Formula	Space group	System	Method	Remark	Result
La<sub>2</sub>Ag<sub>2</sub>ZnHgGa<sub>4</sub>	C222, orthorhombic	-	MACE-MPA-0 (machine-learned potential)	-	incompressibility 71 GPa
Cu<sub>4</sub>WO<sub>5</sub>	P-42m, tetragonal	-	r2SCAN meta-GGA	-	calculated bandgap energy 0.00 eV
La<sub>2</sub>AlLuO<sub>6</sub>	Pm, monoclinic	ε_[001] = +1%, uniaxial	PET-OMat-S (machine-learned potential)	-	cell volume per atom 16.8 A^3/atom
KB<sub>2</sub>AsO<sub>6</sub>	R-3, rhombohedral	-	r2SCAN meta-GGA	doubtful	hole conductivity effective mass (directional harmonic mean) 2.932 m_e